Calculated properties

Within LDA, Nb2WVO8 in No. 35 (remark: another spin order may be lower) is found to have a total magnetic moment of 2.19 μB/formula unit.
Within RPBE, Sr2CuO2Cl2 in I4/mmm (remark: it relaxed far from the starting structure) is found to have a total magnetic moment of 0.00 μB/formula unit.